Computed values

1. alpha-Ta, biaxially strained by -0.5% in the (111) plane: DFT-LDA calculated electronic band gap 0.00 eV [experiment: unstrained Ta (Im-3m): band gap = 0 eV (a metal, no gap)]
2. In6PtY [P4/mmm, tetragonal]: DFT (r2SCAN) intensity reflection coefficient at 450 nm 66 %, intensity reflection coefficient at 550 nm 64 %, intensity reflection coefficient at 633 nm 63 %, intensity reflection coefficient at 650 nm 62 %
3. ScPrSi [I4/mmm, tetragonal]: DFT (r2SCAN) (remark: 4f moments left out) net spin moment 0.33 μB per atom
4. Rh4Sn3Si [Pm]: DFT (r2SCAN) ρλ along the worst axis 46.1 ×10⁻¹⁶ Ω m²
5. TiOF [P4/mmm, tetragonal]: DFT (r2SCAN) G 104 GPa, modulus of elasticity in tension 266 GPa
6. BaAl4O7 [Pnma], interstitial Ba: hybrid DFT (HSE06) (remark: further charges may be stable) (2+/1+) charge transition level above the VBM 5.14 eV, (2+/1+) charge transition level below the CBM 0.89 eV
7. Rb2SnCl4 [C2/m]: DFT (r2SCAN) hole conductivity effective mass (directional harmonic mean) 1.924 mₑ
8. ordered Hf0.5Zr0.5Ag3 [Pmm2, orthorhombic]: DFT (r2SCAN) G 39.0 GPa, modulus of elasticity in tension 106 GPa, Poisson coefficient 0.36, crystallographic density Dx 10.5 g/cm^3, bulk modulus 123 GPa, universal anisotropy index (5G_V/GR + KV/KR − 6) 0.56